Calculated properties

HfSHBr (space group R3m)
functional: rVV10
cell volume V (hexagonal axes): 217.6 Å³
number of atoms in the cell: 12

Pb2HfNbO6 (space group Fm-3m, #225)
functional: DFT-PBEsol
cell volume V: 540.6 Å³
number of formula units Z: 4

Ga2AlP3 (space group Imm2)
functional: PET-OMAD-S (machine-learned potential)
cell volume V: 242.8 Å³
number of atoms in the cell: 12

SbSiTe3 (space group R-3, #148)
functional: HSE06+D3
cell volume V (hexagonal axes, 30 atoms): 894.0 Å³
volume per atom: 29.80 Å³

BaYAgS3 (space group Cmcm, #63)
functional: r2SCAN+rVV10
cell volume V: 576.2 Å³
number of atoms in the cell: 24
volume per atom: 24.01 Å³

fluorite-type CoSi2
functional: revPBE
cell volume V: 157.0 Å³
number of formula units Z: 4
volume per atom: 13.08 Å³

Ba4CoFeN4 (space group P21/m)
functional: DFT-r2SCAN
cell volume V (Z = 6): 1335 Å³
volume per atom: 22.25 Å³

CaMgMo2O8 (space group P2)
functional: DFT-PBEsol
cell volume V: 141.9 Å³
number of atoms in the cell: 12

Ge2SiN4 (space group Cc)
functional: DFT-PBE
cell volume V: 307.3 Å³
number of formula units Z: 4

WMoS2Se2 (space group P3m1)
functional: PBE+D3(BJ)
cell volume V: 110.7 Å³
number of atoms in the cell: 6

LaNiO2(O2) (space group P-1, #2)
functional: r2SCAN+U
cell volume V (Z = 1): 77.34 Å³

La3In5O12 (space group Ia-3d, #230)
functional: DFT-HSE06
cell volume V (160 atoms): 2378 Å³

hcp Ag (space group P63/mmc, #194)
functional: PW91
cell volume V: 36.21 Å³
number of atoms in the cell: 2
volume per atom: 18.11 Å³

CaMg2Ag4 (space group I4/mmm, #139)
functional: DFT-PBEsol
cell volume V: 276.5 Å³
number of formula units Z: 2
volume per atom: 19.75 Å³

Co2Cu2Al (space group I4/mmm, #139)
functional: DFT-PBE
cell volume V (10 atoms): 116.5 Å³

Co3V2O10 (space group R-3m, #166)
functional: DFT-r2SCAN
cell volume V (hexagonal axes): 580.5 Å³
number of formula units Z: 3